Calculated properties

FeGe₃Mn₅ in P6₃/mcm by r2SCAN -> unit cell volume 248.9 Å³, number of formula units Z 2
Cl₄Cs₂I₂Ta in I4/mmm by PBEsol -> unit cell volume 609.2 Å³, number of atoms in the cell 18